{"compound": "SrAg2O2", "space_group": "I41/amd", "system": "Rb on Sr's site", "method": "the study of a defect (r²SCAN, against HSE06's band edges)", "defect formation energy E_f (EF at midgap, most favorable chemical potentials) [eV]": -0.62}
{"compound": "chalcopyrite MgSnAs2", "space_group": "I-42d", "system": "interstitial H", "method": "the study of a defect (r²SCAN+rVV10, against HSE06's band edges)", "defect formation energy E_f (EF at midgap, most favorable chemical potentials) [eV]": 1.44}
{"compound": "Al2BiP", "space_group": "No. 122", "system": "Li(Al)", "method": "the study of a defect (r²SCAN+rVV10, against HSE06's band edges)", "defect formation energy E_f (EF at midgap, most favorable chemical potentials) [eV]": 1.52}
{"compound": "Be2AsI", "space_group": "No. 122", "system": "Li(Be)", "method": "the study of a defect (r²SCAN, against HSE06's band edges, with one trapped carrier's self-interaction removed)", "defect formation energy E_f (EF at midgap, most favorable chemical potentials) [eV]": 1.26}
{"compound": "BiNbO4", "space_group": "P-1", "system": "interstitial Mg", "method": "the study of a defect (r²SCAN, against HSE06's band edges, with one trapped carrier's self-interaction removed)", "defect formation energy E_f (EF at midgap, most favorable chemical potentials) [eV]": 1.32, "midgap interstitial formation energy E_form relative to the elemental phase [eV]": -2.49}
{"compound": "CsLaMgTe3", "space_group": "No. 63", "system": "Li(Mg)", "method": "the study of a defect (r²SCAN, against HSE06's band edges, with one trapped carrier's self-interaction removed)", "defect formation energy E_f (EF at midgap, most favorable chemical potentials) [eV]": 0.08}
{"compound": "BiCoC3O3", "space_group": "No. 141", "system": "Zr(Bi)", "method": "the study of a defect (r²SCAN+rVV10, against HSE06's band edges)", "defect formation energy E_f (EF at midgap, most favorable chemical potentials) [eV]": 6.48}
{"compound": "keatite (SiO2)", "space_group": "P43212", "system": "Al on Si's site", "method": "the study of a defect (r²SCAN, against HSE06's band edges, with one trapped carrier's self-interaction removed)", "defect formation energy E_f (EF at midgap, most favorable chemical potentials) [eV]": 0.48}